Simulation summary

| Compound | Symmetry | Method | DMC correction to E$_{coh}$ [eV per atom] |
|---|---|---|---|
| BeZr$_2$O$_2$N$_2$ | P2$_1$2$_1$2, orthorhombic | diffusion Monte Carlo on cohesion (with LDA's fixed nodes, against r²SCAN) | 0.04 |